DFT results

According to r2SCAN meta-GGA, CdLaKO3 (P21/m, monoclinic) has a Cd 4d orbital occupancy per atom of 10, a cadmium 4d band centre (filled states only, valence band top at zero) of -6.49 eV, an O 2p orbital occupancy per atom of 5.0 and an oxygen 2p band centre (filled states only, valence band top at zero) of -1.19 eV.
At the r²SCAN+rVV10 level, BiScSe2 (R-3m) shows a mean Bader charge on bismuth atoms of 0.45 e, a mean Bader charge on scandium atoms of 1.78 e and a mean Bader charge on selenium atoms of -1.11 e.